r2SCAN predicts that KSmP2S7 in P2_1/c, no. 14 has a unit cell volume (44 atoms) of 1092 Å³.
AM05 predicts that Ca3Ag2 in Immm has a unit cell volume of 284.2 Å³ and a number of atoms in the cell of 10.